[r2SCAN+rVV10] trigonal LiLuTeS [P3m1, no. 156]: ΔEf = -1.73 eV/atom
[r²SCAN] NbNiSi [P4/nmm]: ΔEf = -0.73 eV/atom
[LDA] monoclinic Cu2HgGeSSe3 [Cm, no. 8] (remark: doubtful: it includes the strain energy of another functional's geometry): ΔEf = -0.27 eV/atom
[PBEsol] tetragonal Mo10CuRhAl4 [I-42m, no. 121]: ΔEf = -0.13 eV/atom
[LDA] rhombohedral PbSi8C [R3m, no. 160] (remark: doubtful: it includes the strain energy of another functional's geometry): ΔEf = 0.37 eV/atom
[TM] monoclinic LaTlInYSe4 [P2/m, no. 10]: ΔEf = -1.37 eV/atom
[r²SCAN] tetragonal ScV2Ge [I41/amd, no. 141]: ΔEf = -0.48 eV/atom
[r2SCAN+rVV10] Ni3S4 [Fd-3m]: ΔEf = -0.51 eV/atom; vs lab value: formation enthalpy = -301.11 kJ/mol (298 K)
[LDA] SrIrRhO6 [P-31m] (remark: doubtful: it includes the strain energy of another functional's geometry): ΔEf = -1.68 eV/atom
[r²SCAN] ErZr2TaRu4 [P4/mmm]: ΔEf = -0.61 eV/atom
[r2SCAN+rVV10] orthorhombic ordered BaTe0.25Se0.5S0.25 [Imma, no. 74]: ΔEf = -2.31 eV/atom
[TM] rock-salt PbPo: ΔEf = -0.24 eV/atom